PET-OMat-S (machine-learned potential) run on gamma-SnF2 (P41212) finished: conventional cell volume = 232.9 Å³, number of atoms in the cell = 12
LDA run on trigonal TaGe2Sb (P3m1) finished: conventional cell volume = 282.0 Å³, number of atoms in the cell = 12
r2SCAN run on monoclinic Zr6N5 (C2/m) finished: conventional cell volume = 290.6 Å³, number of atoms in the cell = 22, volume per atom = 13.21 Å³
PET-OMat-S (machine-learned potential) run on tetragonal Ta5W4Al (P4/mmm) finished: conventional cell volume (10 atoms) = 170.6 Å³
PBE run on tetragonal Na2Re2AsP (P4mm) finished: conventional cell volume = 113.3 Å³, number of formula units Z = 1
PET-OMat-S (machine-learned potential) run on 2H-SiGe finished: conventional cell volume = 87.79 Å³, number of atoms in the cell = 4
r2SCAN run on V2CSb (R-3m) finished: conventional cell volume (hexagonal axes, Z = 3) = 165.6 Å³, volume per atom = 13.80 Å³
PBEsol run on V2AgO6 (P-1) finished: conventional cell volume = 120.5 Å³, number of atoms in the cell = 9, volume per atom = 13.39 Å³